Simulation summary

orthorhombic RhCu₃Al₆ in #58
functional: DFT (r2SCAN)
mean Bader basin volume (Rh): 32.9 Å³
mean Bader basin volume (Cu): 18.4 Å³
mean Bader basin volume (Al): 9.8 Å³

triclinic C₂₂H₂₈MnN₄O₆ in #2
functional: r2SCAN+rVV10
magnetisation: 0.11 T

orthorhombic Na₂LuWO₄(PO₄) in #73
functional: r2SCAN with spin–orbit coupling
r2SCAN gap with the coupling: 5.20 eV

AgVO(AsO4) in C2/c
functional: r2SCAN+U
bulk modulus: 118 GPa

trigonal GaAl₂PSb₂ in #156, (0001) plane strained biaxially by +3.6%
functional: B3LYP
calculated band gap: 0.64 eV

Sr3Gd4O9 in R3
functional: DFT (r2SCAN)
Curie Weiss temperature: -4.7 K

ordered Hf₀.₅Zr₀.₅O₂ in #31
functional: DFT (r2SCAN)
lowest optical phonon at the zone centre (negative if imaginary): 89.37 cm⁻¹
mean electronic relative permittivity: 5.539
long-wavelength refractive index (mean over directions): 2.354

orthorhombic ZrCoP in #62
functional: DFT (r2SCAN)
elastic constant (C11): 359 GPa
elastic constant (C12): 137 GPa
elastic constant (C13): 121 GPa
elastic constant (C22): 356 GPa
elastic constant (C23): 145 GPa
elastic constant (C33): 330 GPa

rhombohedral La₉Ce₃N₁₃ in #146
functional: DFT (r2SCAN)
calculated band gap: 1.15 eV

(1 0 0) orthorhombic YCoSi₂ surface in #63, NM calculation
functional: DFT (r2SCAN)
surface energy: 1.77 J/m²

trigonal V₅Mo in #164
functional: DFT (PBEsol)
volume: 13.3 Å³ per atom

tetragonal La₄Ni₃RuSi₄ in #115, 99Ru Mössbauer spectroscopy
functional: DFT (r2SCAN)
isomer shift against Ru metal (Ru): -0.17 mm/s
quadrupole coupling (Ru): -0.59 mm/s
field gradient Vzz (Ru): -7.56 ×10²¹ V/m²
field gradient's asymmetry (Ru): 0.00

monoclinic TiNb₅C₄ in #12
functional: DFT (r2SCAN)
density: 7.23 g/cm³
energy above competing phases: 46 meV/atom
cohesive energy: 7.37 eV/atom
states at Fermi level: 0.38 per eV per atom

Y6AgIn2 in P42/mnm
functional: DFT (r2SCAN)
cohesive energy: 3.94 eV/atom
density: 5.69 g/cm³

orthorhombic ordered W₀.₅Mo₀.₅O₂ in #65
functional: hybrid DFT (HSE06)
calculated band gap: 0.25 eV

tetragonal TiPtCuAu in #119
functional: DFT (PBEsol)
energy of formation: -0.47 eV per atom

orthorhombic Ba₂CuSn₃ in #69
functional: DFT (r2SCAN)
wavelength (dip in reflectance): 460 nm
reflectance (dip in reflectance): 41 %

CdScS2 in R-3m, on the lattice of MgScS2
functional: DFT (r2SCAN)
resistivity times mean free path, ρλ (in the basal plane): 16.87 10⁻¹⁶ Ω m²
resistivity times mean free path, ρλ (along c): 17.89 10⁻¹⁶ Ω m²

tetragonal Ba₂SrInO in #123
functional: r2SCAN+rVV10
remark: metallic, and in good metals electrons carry most of the heat
bulk over shear modulus: 1.74
longitudinal sound speed: 3.60 km/s
transverse sound speed: 2.06 km/s
mean sound speed: 2.29 km/s
Debye temperature: 216 K
minimum lattice thermal conductivity: 0.43 W/(m K)

tetragonal Nb₁₄MoIr in #123
functional: DFT (r2SCAN)
states at Fermi level with spin-orbit coupling: 0.96 per eV per atom

orthorhombic CaAu in #62
functional: DFT (r2SCAN)
mean Bader basin volume (Ca): 14.7 Å³
mean Bader basin volume (Au): 35.5 Å³

tetragonal MgGeAs₂ in #122, arsenic-site oxygen (O(As))
functional: r2SCAN with HSE06 band edges
zero phonon line (electron capture at charge 0): 0.80 eV
relaxation energy (electron capture at charge 0): 0.53 eV
mean phonon energy (electron capture at charge 0): 22 meV
lower bound on the Huang Rhys factor (electron capture at charge 0): 23.7
classical barrier to nonradiative capture (electron capture at charge 0): 0.04 eV

cubic ThO₂ (111)/trigonal La₂O₃ (0001) interface
functional: r2SCAN+rVV10
work of separation: 2.10 J/m²
shortest distance across: 2.39 Å
interface dipole: 0.771 eV

Ni2RuRh in I-4m2
functional: DFT (r2SCAN)
net moment: 0.00 μB per atom